Calculated properties

With B3LYP, we obtain for monoclinic GaIn8O28Si7 (Cm) a unit cell volume of 1096 Å³ and a number of atoms in the cell of 88.

With PET-MAD-S 1.6 (machine-learned potential), we obtain for rhombohedral MgSe2Sr (R-3m) a unit cell volume (hexagonal axes, Z = 3) of 303.9 Å³.

With rev-vdW-DF2, we obtain for Ge2Bi2Te5 (R3m) a unit cell volume (hexagonal axes) of 896.7 Å³ and a number of formula units Z of 3.

With DFT-LDA, we obtain for WC-type NNb a conventional cell volume of 20.96 Å³ and a number of atoms in the cell of 2.

Calculations on NiRu5Ga6 (Immm) with r²SCAN yield a volume of the conventional unit cell of 318.5 Å³ and a number of atoms in the cell of 24.

Calculations on orthorhombic CuF4Sr (Cmcm) with GGA-PBEsol yield a volume of the unit cell of 324.5 Å³ and a number of formula units Z of 4.

Calculations on tetragonal AsSbSc2 (P4/mmm) with r²SCAN yield a conventional cell volume of 92.56 Å³, a number of atoms in the cell of 4 and a volume per atom of 23.14 Å³.

With GGA-PBEsol, we obtain for cubic Cm3CdO4 (Pm-3m) (remark: not the ground state) a unit cell volume of 118.7 Å³ and a number of atoms in the cell of 8.

Calculations on A15 AuV3 with BEEF-vdW yield a volume of the conventional unit cell of 116.2 Å³ and a number of atoms in the cell of 8.

Calculations on orthorhombic AsGaPTl (Pmm2) with GGA-PBE yield a cell volume (4 atoms) of 104.3 Å³.

Calculations on TaTi2N3 (P-6m2) with MACE-MPA-0 (machine-learned potential) yield a cell volume V of 61.20 Å³ and a number of atoms in the cell of 6.

With PET-OMAD-S (machine-learned potential), we obtain for orthorhombic NiSi (Pmmn) a cell volume of 45.23 Å³, a number of atoms in the cell of 4 and a volume per atom of 11.31 Å³.

With r²SCAN+rVV10, we obtain for orthorhombic AgCd2CsTe3 (Ama2) a volume of the conventional unit cell of 1022 Å³ and a number of formula units Z of 4.

Calculations on orthorhombic BMg2O6Ta (Cmcm) with r²SCAN yield a cell volume V (Z = 4) of 415.6 Å³.

With r²SCAN, we obtain for tetragonal Fe4GaGeSn2 (I4mm) a unit cell volume (32 atoms) of 422.0 Å³ and a volume per atom of 13.19 Å³.

With GGA-PBEsol, we obtain for tetragonal ErFO (P4/nmm) a cell volume (Z = 2) of 67.59 Å³.

With r²SCAN, we obtain for LiMn2CuAs2 (P-4m2) a conventional cell volume of 102.1 Å³ and a number of formula units Z of 1.

Calculations on tetragonal CaO2SSn (P4mm) with rMS-RPBEl yield a volume of the conventional unit cell (5 atoms) of 89.04 Å³.

With r²SCAN, we obtain for orthorhombic B6Be2Ni4Y3 (Pmmm) a unit-cell volume of 164.1 Å³ and a number of atoms in the cell of 15.

With BEEF-vdW, we obtain for orthorhombic CN3SiTi5 (Imm2) a unit cell volume of 221.4 Å³, a number of atoms in the cell of 20 and a volume per atom of 11.07 Å³.

Calculations on rhombohedral Co3PdSi4 (R3) with GGA-PBEsol yield a volume of the unit cell (hexagonal axes, Z = 3) of 272.7 Å³.

Calculations on cubic AuInTi (F-43m) with GGA-PBEsol yield a volume of the unit cell (Z = 4) of 244.3 Å³.

Calculations on B19 IrW with GGA-PBEsol yield a cell volume V of 58.85 Å³, a number of formula units Z of 2 and a volume per atom of 14.71 Å³.

Calculations on cubic CdNi4Y (F-43m) with r²SCAN yield a unit cell volume of 338.5 Å³ and a number of atoms in the cell of 24.

Calculations on rhombohedral Ag3K2NaSb2 (R-3m) with DFT-LDA yield a unit cell volume (hexagonal axes) of 648.7 Å³ and a number of atoms in the cell of 24.

Calculations on tetragonal I4Sn (I-42m) with r²SCAN+D3(BJ) yield a unit-cell volume (10 atoms) of 462.9 Å³ and a volume per atom of 46.29 Å³.

With HSE12, we obtain for orthorhombic Al4TaTi (Amm2) a unit-cell volume of 188.5 Å³ and a number of atoms in the cell of 12.

Calculations on tetragonal B5Bi2PSb2 (I-4m2) with PET-OMAD-S (machine-learned potential) yield a unit-cell volume of 345.0 Å³ and a number of atoms in the cell of 20.

Calculations on AgCuIn (I4mm) with PET-MAD-S 1.6 (machine-learned potential) yield a unit-cell volume (6 atoms) of 100.9 Å³.

With DFT-LDA, we obtain for Fe (Im-3m) a unit cell volume of 20.83 Å³ and a number of atoms in the cell of 2.

Calculations on trigonal C2CrMo (P-3m1) with GGA-PBEsol yield a unit cell volume of 37.01 Å³, a number of formula units Z of 1 and a volume per atom of 9.252 Å³.

Calculations on W5O12F2 (Cmmm) with r²SCAN yield a cell volume V (Z = 2) of 529.0 Å³ and a volume per atom of 13.92 Å³.